Calculated properties

Calculations on Ni2Al2O2(AsO3)(AsO4) in P-1 with r²SCAN+U yield a conventional cell volume (Z = 2) of 333.0 Å³.
With GFN1-xTB (tight binding), we obtain for PbSi4CGe4 in R3m, No. 160 a conventional cell volume (hexagonal axes, Z = 3) of 650.3 Å³.
Calculations on cubic NbC with PBE yield a conventional cell volume (8 atoms) of 91.01 Å³ and a volume per atom of 11.38 Å³.
With HSE06, we obtain for Cs6TeSO8F2 in F-43m, No. 216 a conventional cell volume of 1821 Å³ and a number of formula units Z of 4.
With rVV10, we obtain for chiolite (Al3Na5F14) a conventional cell volume (Z = 2) of 516.1 Å³.
With HSEsol, we obtain for PdSe2Br6 in C2/m, No. 12 a conventional cell volume of 633.1 Å³ and a number of atoms in the cell of 18.
With r²SCAN+D4+SOC, we obtain for Ba4AsP11 in P1, No. 1 a conventional cell volume of 405.4 Å³ and a number of formula units Z of 1.
With r²SCAN, we obtain for PdRhCaGe2 in I-4m2, No. 119 a conventional cell volume of 181.7 Å³, a number of atoms in the cell of 10 and a volume per atom of 18.17 Å³.
Calculations on WCl4 in C2/m, No. 12 with r²SCAN+rVV10 yield a conventional cell volume of 459.6 Å³, a number of atoms in the cell of 20 and a volume per atom of 22.98 Å³.
With PBEsol, we obtain for Zr2Ni7 in C2/m a conventional cell volume of 224.3 Å³ and a number of atoms in the cell of 18.
Calculations on MoZrS4 in P-6m2, No. 187 with GFN1-xTB (tight binding) (remark: doubtful: it relaxed to a cell whose proportions differ from the given one's by over 8%) yield a conventional cell volume of 116.8 Å³ and a number of formula units Z of 1.
Calculations on 1T-PtS2 with r²SCAN+D3(BJ) yield a conventional cell volume (Z = 1) of 55.50 Å³.
Calculations on GaNaSbH in P6_3mc, No. 186 with r²SCAN yield a conventional cell volume of 175.1 Å³ and a number of formula units Z of 2.
Calculations on Ir2Fe3 in C2/m, No. 12 with r²SCAN yield a conventional cell volume (Z = 2) of 130.1 Å³.
With r²SCAN, we obtain for Ti2Zr in P6/mmm, No. 191 a conventional cell volume of 58.89 Å³, a number of formula units Z of 1 and a volume per atom of 19.63 Å³.
With LDA, we obtain for Tl2ClI in Amm2 a conventional cell volume of 252.4 Å³ and a number of formula units Z of 2.